Compound, Symmetry, Theory, Result
alpha-P4S4, C2/c, r2SCAN+rVV10, effective mass of holes at 10° to the a-axis 0.83 m_0; effective mass of holes in the b direction 1.3 m_0; hole mass 10° off the ab-plane normal 3.2 m_0
Na2Tl3I3Br2, I4/mmm, r2SCAN+rVV10, mh* (ab plane) 0.39 m_0
RaThP2, R-3m, r2SCAN+rVV10, mh* (ab plane) 0.61 m_0; mh* along c 0.78 m_0
InTa3O9, Pnma, DFT-r2SCAN, a-axis hole effective mass 2.1 m_0; mh* along c 2.1 m_0; effective mass of holes in the b direction 2.5 m_0
Rb2Cu2HgCl6, C2/m, r2SCAN+rVV10, effective mass of holes in the b direction 0.98 m_0; effective hole mass 17° away from the [10−1] direction 2.9 m_0; effective hole mass 17° away from the [101] direction 12 m_0
Li2TlCoO4, I-42m, r2SCAN+U, mh* (ab plane) 2.4 m_0; mh* along c 8.3 m_0
Cs2P3, Fddd, r2SCAN+rVV10, mh* along c 3.6 m_0; effective mass of holes in the b direction 4.9 m_0; a-axis hole effective mass 5.2 m_0
LiVPO4, Cmcm, r2SCAN+U, effective mass of holes in the b direction 9.1 m_0; a-axis hole effective mass 15 m_0; mh* along c 15 m_0
VSeBr, C2/m, r2SCAN+rVV10, effective mass of holes at 12° to the a-axis 2.0 m_0; effective mass of holes in the b direction 3.3 m_0; hole mass 12° off the ab-plane normal 5.3 m_0
CaLaBiTe, R3m, r2SCAN+rVV10, mh* (ab plane) 0.53 m_0; mh* along c 0.63 m_0
LaLuCu2O2S2, P4mm, DFT-r2SCAN, mh* (ab plane) 0.92 m_0; mh* along c 3.9 m_0
Na2SrOsO6, P21/c, DFT-r2SCAN, effective hole mass along the ab-plane normal 3.5 m_0; effective mass of holes in the b direction 17 m_0; a-axis hole effective mass 22 m_0
Ca2HfH8, Imm2, DFT-r2SCAN, mh* along c 0.56 m_0; a-axis hole effective mass 0.90 m_0; effective mass of holes in the b direction 7.7 m_0
Cd3(SeO3)2Cl2, C2/m, DFT-r2SCAN, effective mass of holes in the b direction 1.2 m_0; effective mass of holes at 12° to the a-axis 1.6 m_0; hole mass 12° off the ab-plane normal 3.4 m_0
Sr3BiRhO6, R-3c, DFT-r2SCAN, mh* (ab plane) 3.8 m_0; mh* along c 1.4 m_0
InOsO4, P21/c, DFT-r2SCAN, effective hole mass 13° away from the [10−1] direction 2.0 m_0; effective mass of holes in the b direction 2.1 m_0; effective hole mass 14° away from the [101] direction 4.2 m_0